Simulation summary

Calculations on cubic barium stannate with DFT-HSE06 yield a cell volume of 70.01 Å³, a number of formula units Z of 1 and a volume per atom of 14.00 Å³.
Calculations on ScPb₂BiO₆ in Amm2 with vdW-DF yield a cell volume (20 atoms) of 324.9 Å³.